{"formula": "In2AsSe", "sg": "P4/mmm", "xc": "r²SCAN", "permittivity at 633 nm (ε1)": 7.7, "permittivity at 633 nm (ε2)": 12}
{"formula": "Nb-Mo-Pt compound Nb₆MoPt", "sg": "Pm3̄", "xc": "r²SCAN", "permittivity at 633 nm (ε1)": -12, "permittivity at 633 nm (ε2)": 36}
{"formula": "CaPd₃Sb (calcium palladium antimonide)", "sg": "Imma", "xc": "r²SCAN", "permittivity at 633 nm (ε1)": -6.5, "permittivity at 633 nm (ε2)": 19}
{"formula": "Ba5Sn4", "sg": "C2/m", "xc": "r²SCAN", "permittivity at 633 nm (ε1)": 6.1, "permittivity at 633 nm (ε2)": 14}
{"formula": "YCu₂Si₂ (yttrium copper silicide)", "sg": "I4/mmm", "xc": "r²SCAN", "permittivity at 633 nm (ε1)": 0.53, "permittivity at 633 nm (ε2)": 18}
{"formula": "TaNbInC (tantalum niobium indium carbide)", "sg": "P6̄m2", "xc": "r²SCAN", "permittivity at 633 nm (ε1)": 8.7, "permittivity at 633 nm (ε2)": 16}
{"formula": "Sc5Al2As", "sg": "I4/mcm", "xc": "r²SCAN", "permittivity at 633 nm (ε1)": -2.7, "permittivity at 633 nm (ε2)": 16}
{"formula": "Zr6ZnIn", "sg": "Pm-3", "xc": "r²SCAN", "permittivity at 633 nm (ε1)": -10, "permittivity at 633 nm (ε2)": 25}